First-principles data

r²SCAN+DMFT at 600 K with a fixed double counting run on GeSc2SnV2 [I4mm, no. 107], double counting: fixed, bands: r2scan, kelvin: 600 finished: magnetic-ion PDOS normalized to the total DOS at the poorer DMFT gap edge (0 when the gap is absent or determined by a wide band) = 0.00 %, electronic heat capacity coefficient by DMFT = 22.8 mJ/(mol K²)
r²SCAN+DMFT at 600 K with a fixed double counting run on Fe7Ti6Zn5 [P63/mmc, no. 194] finished: magnetic-ion PDOS normalized to the total DOS at the poorer DMFT gap edge (0 when the gap is absent or determined by a wide band) = 0.00 %, electronic heat capacity coefficient by DMFT = 130 mJ/(mol K²)
PBEsol+DMFT at 600 K with a fixed double counting run on YFe2Si2 [I4/mmm] finished: magnetic-ion PDOS normalized to the total DOS at the poorer DMFT gap edge (0 when the gap is absent or determined by a wide band) = 0.00 %, electronic heat capacity coefficient by DMFT = 41.80 mJ/(mol K²)
r²SCAN+DMFT at 600 K with a fixed double counting run on CaGe2Ni2 [I4/mmm, no. 139] finished: magnetic-ion PDOS normalized to the total DOS at the poorer DMFT gap edge (0 when the gap is absent or determined by a wide band) = 0.00 %, electronic heat capacity coefficient by DMFT = 7.85 mJ/(mol K²)
r²SCAN+DMFT at 600 K with a fixed double counting run on AlBe8Fe8Si7 [I4mm, no. 107], double counting: fixed, bands: r2scan, kelvin: 600 finished: magnetic-ion PDOS normalized to the total DOS at the poorer DMFT gap edge (0 when the gap is absent or determined by a wide band) = 0.00 %, electronic heat capacity coefficient by DMFT = 19 mJ/(mol K²)
PBEsol+DMFT at 600 K with a fixed double counting run on CoErGe [P4/nmm, no. 129], double counting: fixed, bands: pbesol, kelvin: 600 (remark: 4f levels left out) finished: magnetic-ion PDOS normalized to the total DOS at the poorer DMFT gap edge (0 when the gap is absent or determined by a wide band) = 0.00 %, electronic heat capacity coefficient by DMFT = 14.1 mJ/(mol K²)
PBEsol+DMFT at 600 K with a fixed double counting run on Co5Pt7 [Cm, no. 8] finished: magnetic-ion PDOS normalized to the total DOS at the poorer DMFT gap edge (0 when the gap is absent or determined by a wide band) = 0.00 %, electronic heat capacity coefficient by DMFT = 241 mJ/(mol K²)
PBEsol+DMFT at 600 K with a fixed double counting run on CrFe2NTi3 [Fd-3m, no. 227], double counting: fixed, bands: pbesol, kelvin: 600 finished: magnetic-ion PDOS normalized to the total DOS at the poorer DMFT gap edge (0 when the gap is absent or determined by a wide band) = 0.00 %, electronic heat capacity coefficient by DMFT = 16.1 mJ/(mol K²)
PBEsol+DMFT at 600 K with a fixed double counting run on CuNiTi [I4mm, no. 107] finished: magnetic-ion PDOS normalized to the total DOS at the poorer DMFT gap edge (0 when the gap is absent or determined by a wide band) = 0.00 %, electronic heat capacity coefficient by DMFT = 3.87 mJ/(mol K²)
PBEsol+DMFT at 600 K with a fixed double counting run on Ni2Pt3 [P-1, no. 2] finished: magnetic-ion PDOS normalized to the total DOS at the poorer DMFT gap edge (0 when the gap is absent or determined by a wide band) = 0.00 %, electronic heat capacity coefficient by DMFT = 37.5 mJ/(mol K²)
PBEsol+DMFT at 600 K with a fixed double counting run on NbSi2Ti2 [P4/mbm, no. 127] finished: magnetic-ion PDOS normalized to the total DOS at the poorer DMFT gap edge (0 when the gap is absent or determined by a wide band) = 0.00 %, electronic heat capacity coefficient by DMFT = 6.30 mJ/(mol K²)
r²SCAN+DMFT at 600 K with a fixed double counting run on Al16Fe32Ta15Ti [Im-3m, no. 229], double counting: fixed, bands: r2scan, kelvin: 600 finished: magnetic-ion PDOS normalized to the total DOS at the poorer DMFT gap edge (0 when the gap is absent or determined by a wide band) = 0.00 %, electronic heat capacity coefficient by DMFT = 32 mJ/(mol K²)
r²SCAN+DMFT at 600 K with a fixed double counting run on InNbTiV [P4/mmm, no. 123], double counting: fixed, bands: r2scan, kelvin: 600 finished: magnetic-ion PDOS normalized to the total DOS at the poorer DMFT gap edge (0 when the gap is absent or determined by a wide band) = 0.00 %, electronic heat capacity coefficient by DMFT = 11.2 mJ/(mol K²)
r²SCAN+DMFT at 600 K with a fixed double counting run on MoTi3V [R3m, no. 160], double counting: fixed, bands: r2scan, kelvin: 600 finished: magnetic-ion PDOS normalized to the total DOS at the poorer DMFT gap edge (0 when the gap is absent or determined by a wide band) = 0.00 %, electronic heat capacity coefficient by DMFT = 20.90 mJ/(mol K²)
PBEsol+DMFT at 600 K with a fixed double counting run on FeNi2V5 [P-4m2, no. 115], double counting: fixed, bands: pbesol, kelvin: 600 finished: magnetic-ion PDOS normalized to the total DOS at the poorer DMFT gap edge (0 when the gap is absent or determined by a wide band) = 0.00 %, electronic heat capacity coefficient by DMFT = 48 mJ/(mol K²)
PBEsol+DMFT at 600 K with a fixed double counting run on La12Ni6Te [Im-3] finished: magnetic-ion PDOS normalized to the total DOS at the poorer DMFT gap edge (0 when the gap is absent or determined by a wide band) = 0.00 %, electronic heat capacity coefficient by DMFT = 54.0 mJ/(mol K²)